At the r²SCAN, intrinsic part, bands filled at 300 K level, orthorhombic RbAu₂Ga in Pmna, No. 53 shows a r2SCAN spin Hall conductivity with spin polarization parallel to the spin current of 75 ħ/e S/cm and an intrinsic spin Hall conductivity calculated with r²SCAN of 37 ħ/e S/cm.